Computed values

[r2SCAN+U and HSE06] Ba2YWO6 (C2/m): static k value = 29.7
[PBEsol] NaHgSbS4 (I-4): cell volume per atom = 28.8 A^3/atom
[HSE06+SOC] K3(CO3)F (R-3c), electrons as charge carriers: thermopower S with 1e+18 carriers/cm³ at 300 K = -423 uV/K, thermopower S with 1e+19 carriers/cm³ at 300 K = -231 uV/K, thermopower S with 1e+20 carriers/cm³ at 300 K = -79 uV/K
[r2SCAN+SOC] Ba2GeSe4 (P21/m): electrical conductivity per relaxation time σ/τ of the undoped material at 900 K = 9.3e-05 ×10¹⁸ per Ω m s
[r2SCAN] Na2PtH8 (C2/m): theoretical smallest direct gap including spin–orbit coupling (SOC) = 4.87 eV
[r2SCAN] Ca3Ni (Pnma): shear elastic modulus = 11.8 GPa, tensile modulus = 30.1 GPa, Poisson ratio = 0.28, mass per unit volume = 2.30 g cm⁻³, bulk modulus of elasticity = 22.5 GPa, universal anisotropy factor A_U = 0.13
[r2SCAN+U] SrFeRuO6 (P312): phonon free energy at 50 K = 68 meV per atom, phonon free energy at 100 K = 67 meV per atom, phonon free energy at 200 K = 58 meV per atom, phonon free energy at 298 K = 42 meV per atom, phonon free energy at 600 K = -43 meV per atom, phonon free energy at 1000 K = -210 meV per atom
[r2SCAN] Ca2IrO4 (I4/mmm): unit-cell parameter a = 3.874 Å, lattice parameter c = 12.02 Å, mass per unit volume = 6.193 g cm⁻³, average nearest-neighbor distance = 2.043 Å